When Ti6IrNbO16 (C2) is calculated with r2SCAN+U, the net magnetic moment is 0.00 μB/formula unit.
We ran PBEsol on TiCo₄Pt (F4̄3m, #216) and found that its total magnetic moment is 5.45 μB per formula unit.
When NaLa₂CoZnB (P4/nmm, #129) is calculated with r2SCAN+rVV10, the net moment per formula unit is 0.11 μB.
We ran r²SCAN on LuY₂Mg₃Cu₃ (Amm2, #38) and found that its magnetic moment per formula unit is 0.00 μB.